Calculated properties

Formula; Symmetry; Method; Remark; Result
CuF32Sr3Y8; No. 6; r2SCAN0; the magnetic order is undecided; total spin moment per formula unit 1.00 μB
BaCd2Cl6; P-31m; r2SCAN+rVV10; -; total magnetization per formula unit 0.00 Bohr magnetons